Formula, Space group, System, Functional, Remark, Result
Ca2Zr2BiSb, P4mm, -, r²SCAN+rVV10, -, elastic constant (C11) 106 GPa; elastic constant (C12) 59.7 GPa; elastic constant (C13) 30.8 GPa; elastic constant (C33) 117 GPa; elastic constant (C44) 35.6 GPa; elastic constant (C66) 54.6 GPa
BiAs3S6, P21/m, -, r²SCAN + SOC, "The undoped crystal's own electrons and holes change the coefficient by 10 μV/K or more up to 10¹⁹ per cm³ at 900 K, and the second set's often at heavier doping and lower temperature too. Those values hang on the gap, and on giving electrons and holes the same relaxation time. r2SCAN usually makes a gap too narrow. HSE06 gives these bands a gap of 1.26 eV", undoped conductivity over relaxation time (600 K) 0.0017 ×10¹⁸ per Ω m s; undoped conductivity over relaxation time (900 K) 0.046 ×10¹⁸ per Ω m s
C28H26N4O8, "P-1, no. 2", -, HSE06, -, calculated band gap 4.21 eV
LaCu2Sn2, "P4/nmm, no. 129", -, r2SCAN, -, states at the Fermi level per eV per atom of its element (La 5d) 0.53; states at the Fermi level per eV per atom of its element (La 4f) 0.099; states at the Fermi level per eV per atom of its element (Cu 3d) 0.11; states at the Fermi level per eV per atom of its element (Sn 5s) 0.046; states at the Fermi level per eV per atom of its element (Sn 5p) 0.36
V12Al3C8, P63/mcm, -, r2SCAN, -, mean Bader basin volume (V) 9.5 Å³; mean Bader basin volume (Al) 16.6 Å³; mean Bader basin volume (C) 10.6 Å³
Ti2Ru, "Cmcm, no. 63", -, HSE06, -, calculated band gap 0.00 eV
Cs3ReCl2F6, "C2/m, no. 12", -, r²SCAN shifted to the HSE06 gap, -, refractive index at long wavelengths 1.57; electronic permittivity 2.47; refractive index at 589 nm 1.25; birefringence at long wavelengths 0.040; birefringence at 589 nm 0.715; onset of direct absorption at 1 per μm 2.02 eV
Y3Au4Ge2Si2, "Immm, no. 71", -, r2SCAN, -, density 9.76 g/cm³
Ba2MoN2, "C2/m, no. 12", -, r2SCAN, -, energy of formation -0.70 eV/atom
NaTi2N3, "Cmcm, no. 63", -, HSE06, -, calculated least direct gap 0.82 eV; calculated band gap with spin-orbit coupling 0.82 eV; calculated least direct gap with spin-orbit coupling 0.82 eV
In3AsSSe2, "Pmn2_1, no. 31", "(1 0 0) surface, 4.1 Å film", PBEsol, -, surface ionization energy 5.59 eV
V5(PO4)2(P2O7)2, "P2_1/c, no. 14", -, HSE06, -, calculated band gap 0.00 eV
ZnCoGe2O6, "P-1, no. 2", -, r²SCAN+U, -, "electrons per atom (filled shells, Ge 4p) 1.0; band centre from the valence band top (filled shells, Ge 4p) -5.20 eV; electrons per atom (filled shells, O 2p) 5.1; band centre from the valence band top (filled shells, O 2p) -3.55 eV"
Cd5MgSe4Te2, "P3m1, no. 156", "+1.6% uniaxial strain along [11-20], other dimensions held", HSE06, -, mean distance to the nearest neighbour 2.691 Å; shortest distance from Se to its first shell of neighbours 2.586 Å; longest distance from Se to its first shell of neighbours 2.707 Å
Ba2InAl, Imm2, -, r2SCAN, -, colour CIELAB (L*) 75; colour CIELAB (a*) 1; colour CIELAB (b*) 3; colour CIELAB (C*) 3
ordered ScCu2Si0.5Ge0.5C, "Amm2, no. 38", -, HSE06, -, energy of formation -0.02 eV/atom
Li2LaYSe4, "P2/m, no. 10", -, r2SCAN, -, hole mass (normal to the bc plane) 0.43 m_e; hole mass (along c) 2.0 m_e; hole mass (along b) 2.1 m_e
ordered Hf2CTe0.5Se0.5, "P-6m2, no. 187", -, r2SCAN, -, permittivity at 633 nm (ε1) -0.97; permittivity at 633 nm (ε2) 14
K4Hf5O12, "P-3m1, no. 164", -, r²SCAN shifted to the HSE06 gap, -, onset of direct absorption at 1 per μm 5.59 eV; calculated onset above band gap 0.86 eV; onset of direct absorption at 10 per μm 6.10 eV; direct absorption at 589 nm 0.00 per μm; efficiency of an ideal solar cell 0.5 μm thick by direct absorption 0.0 %
LiB6C, "Amm2, no. 38", -, r²SCAN+rVV10, -, net moment 0.00 μB/atom
Sc6Ag2CO, Fm-3m, -, r2SCAN, -, bulk modulus 104 GPa
Ag2MnPbTe4, I-42m, -, SevenNet-l3i5 (machine-learned potential), without LO-TO splitting, top optical phonon 207 cm-1
ScVTa2O8, "P2, no. 3", "+3% biaxial strain in the (001) plane, other dimensions held", PBEsol, -, net moment 0.17 μB/atom
C9H10ClN3O5Ru, "P-1, no. 2", -, HSE06, -, calculated least direct gap 3.59 eV; calculated band gap with spin-orbit coupling 3.57 eV